First-principles data

compound; symmetry; case; method; result
LaAg4Cd7; I41/a; element: La; a learned potential, harmonic, on a structure that the potential relaxed and DFT didn't; "first phononic band gap edge ratio from a machine-learned interatomic potential (upper/lower, 1 when there is no gap) 1; ZPE (MLIP) 18.3 meV atom⁻¹; vibrational entropy at 298 K by a learned potential 556 J/(mol K); La-projected average phonon frequency ⟨ω⟩ (ML potential) 74 cm⁻¹; one-dimensional root-mean-square displacement of lanthanum at 298 K (MLIP) 0.113 Å"
Cu4SnO4; Immm; -; PET-MAD, harmonic, on a structure that the potential relaxed and DFT didn't; "first phononic band gap edge ratio from a machine-learned interatomic potential (upper/lower, 1 when there is no gap) 1.22; ZPE (MLIP) 55.7 meV atom⁻¹; vibrational entropy at 298 K by a learned potential 235.8 J/(mol K)"
Cu5Si3; P2_1/m; -; PET-MAD, harmonic, on a structure that the potential relaxed and DFT didn't; "first phononic band gap edge ratio from a machine-learned interatomic potential (upper/lower, 1 when there is no gap) 1; ZPE (MLIP) 39.3 meV atom⁻¹; vibrational entropy at 298 K by a learned potential 226.4 J/(mol K)"
Ta2WO7; P21/c; -; PET-MAD, harmonic, on a structure that the potential relaxed and DFT didn't; "first phononic band gap edge ratio from a machine-learned interatomic potential (upper/lower, 1 when there is no gap) 1; ZPE (MLIP) 68.2 meV atom⁻¹; vibrational entropy at 298 K by a learned potential 192 J/(mol K)"
LaCo2F7; P2_1; -; PET-OMat, harmonic, on a structure that the potential relaxed and DFT didn't; "first phononic band gap edge ratio from a machine-learned interatomic potential (upper/lower, 1 when there is no gap) 1; ZPE (MLIP) 44.0 meV atom⁻¹; vibrational entropy at 298 K by a learned potential 263 J/(mol K)"
V5ReN3; Cm; -; a learned potential, harmonic, on a structure that the potential relaxed and DFT didn't; "first phononic band gap edge ratio from a machine-learned interatomic potential (upper/lower, 1 when there is no gap) 1.41; ZPE (MLIP) 68.1 meV atom⁻¹; vibrational entropy at 298 K by a learned potential 165.6 J/(mol K)"
Ag2MgO2; P4_12_12; -; PET-MAD, harmonic, on a structure that the potential relaxed and DFT didn't; "first phononic band gap edge ratio from a machine-learned interatomic potential (upper/lower, 1 when there is no gap) 1.13; ZPE (MLIP) 51.1 meV atom⁻¹; vibrational entropy at 298 K by a learned potential 135.0 J/(mol K)"
ordered GaSb0.5P0.5; I-42d; -; a learned potential, harmonic, on a structure that the potential relaxed and DFT didn't; "first phononic band gap edge ratio from a machine-learned interatomic potential (upper/lower, 1 when there is no gap) 1.4; ZPE (MLIP) 36.9 meV atom⁻¹; vibrational entropy at 298 K by a learned potential 63.0 J/(mol K)"
ordered Ta0.5Nb2.5Sn; P-4m2; -; a learned potential, harmonic, on a structure that the potential relaxed and DFT didn't; "first phononic band gap edge ratio from a machine-learned interatomic potential (upper/lower, 1 when there is no gap) 1; ZPE (MLIP) 26.6 meV atom⁻¹; vibrational entropy at 298 K by a learned potential 145.6 J/(mol K)"
MnGeBO5; Pnnm; -; PET-OMat, harmonic, on a structure that the potential relaxed and DFT didn't; "first phononic band gap edge ratio from a machine-learned interatomic potential (upper/lower, 1 when there is no gap) 1.03; ZPE (MLIP) 87.6 meV atom⁻¹; vibrational entropy at 298 K by a learned potential 113.6 J/(mol K)"
SrRuO4; I4_1/a; -; a learned potential, harmonic, on a structure that the potential relaxed and DFT didn't; "first phononic band gap edge ratio from a machine-learned interatomic potential (upper/lower, 1 when there is no gap) 2; ZPE (MLIP) 59.9 meV atom⁻¹; vibrational entropy at 298 K by a learned potential 150.6 J/(mol K)"
NaMnVO4; R-3; -; a learned potential, harmonic, on a structure that the potential relaxed and DFT didn't; "first phononic band gap edge ratio from a machine-learned interatomic potential (upper/lower, 1 when there is no gap) 1.04; ZPE (MLIP) 64.2 meV atom⁻¹; vibrational entropy at 298 K by a learned potential 157.5 J/(mol K)"
AuGe; Cmmm; -; a learned potential, harmonic, on a structure that the potential relaxed and DFT didn't; "first phononic band gap edge ratio from a machine-learned interatomic potential (upper/lower, 1 when there is no gap) 1; ZPE (MLIP) 26.1 meV atom⁻¹; vibrational entropy at 298 K by a learned potential 79.6 J/(mol K)"
Ti2Ge2O5; P-4m2; -; PET-MAD, harmonic, on a structure that the potential relaxed and DFT didn't; "first phononic band gap edge ratio from a machine-learned interatomic potential (upper/lower, 1 when there is no gap) 1; ZPE (MLIP) 64.6 meV atom⁻¹; vibrational entropy at 298 K by a learned potential 177.3 J/(mol K)"
YPdRuO5; P2_1/c; -; PET-OMat, harmonic, on a structure that the potential relaxed and DFT didn't; "first phononic band gap edge ratio from a machine-learned interatomic potential (upper/lower, 1 when there is no gap) 1.02; ZPE (MLIP) 59.7 meV atom⁻¹; vibrational entropy at 298 K by a learned potential 169.6 J/(mol K)"
PdIn2Se4; P2_1/c; -; PET-MAD, harmonic, on a structure that the potential relaxed and DFT didn't; "first phononic band gap edge ratio from a machine-learned interatomic potential (upper/lower, 1 when there is no gap) 1.03; ZPE (MLIP) 25.7 meV atom⁻¹; vibrational entropy at 298 K by a learned potential 276.5 J/(mol K)"